r2SCAN+rVV10 run on Ba2IP in R-3m finished: first-neighbor distance r(Ba–P) = 3.19 Å, first-neighbor distance r(Ba–I) = 3.68 Å
r²SCAN run on sulfoapatite Ba10O24P6S finished: n(S 3p) per atom summed over filled states = 5.5, mean energy of the filled sulfur 3p states measured from the valence band edge = -0.19 eV
r2SCAN+rVV10 run on La2SnSe5 in Pbam finished: N(E_F) including spin-orbit coupling = 0.04 per eV per atom
r2SCAN+rVV10 run on amorphous Si66Al12P12Y10 oxide (remark: a learned potential made the glass; this method failed its lab check; its conductivities tend to be low) finished: Allen–Feldman thermal conductivity κ_AF at 300 K = 0.816 W/(m·K), D_th at 300 K = 0.458 mm²/s
r2SCAN+rVV10 with HSE06 band edges run on P6_3/mmc TaS2 (0001) on top of F-43m BN (110) (remark: this method failed a lab check: a barrier's change between two metals on one substrate) finished: n-type Schottky barrier height = 3.76 eV, p-type Schottky barrier height = 2.04 eV
r²SCAN run on Al5Ni2 in C2/c finished: small-sphere absorption in water over the 400–700 nm range = 10 μm²/μm³, small-sphere absorption in water over the 700–1350 nm range = 3.7 μm²/μm³
r²SCAN run on AlSc2 in I4/mmm finished: electric field gradient V_zz at Sc = -0.97 ×10²¹ V/m², η_Q(Sc) = 0.00, unsigned quadrupole coupling constant (QCC) of Sc = 5.16 MHz, max. NQR freq. (Sc) = 1.11 MHz, electric field gradient V_zz at Al = -2.07 ×10²¹ V/m², η_Q(Al) = 0.00
r2SCAN+rVV10 run on CuRbTe3Th in Cmcm finished: energy separation between the two highest valence bands = 0.17 eV
r²SCAN run on Ag2AuMg2Sc2Tl in P-4m2 finished: (ρλ)_max (worst transport axis) = 17.1 ×10⁻¹⁶ Ω m²
HSE run on Cs2ZnCoO4 in Fddd finished: theoretical E_g = 3.00 eV
r²SCAN run on AgInO(SeO4) in C2/c finished: mean atoms-in-molecules (AIM) basin volume for Ag = 19.3 Å^3, mean atoms-in-molecules (AIM) basin volume for In = 12.2 Å^3, mean atoms-in-molecules (AIM) basin volume for Se = 8.3 Å^3, mean atoms-in-molecules (AIM) basin volume for O = 14.5 Å^3
r2SCAN+U run on CoO12V5 in P1 finished: E above hull = 43 meV per atom, ρ_calc = 3.49 g/cm3